DFT results

FeRh₂ (Cmmm, #65); r2SCAN; volume per atom: 13.4 Å^3/atom
VMo₄Sn (Cmmm, #65); r2SCAN; volume per atom: 16.0 Å^3/atom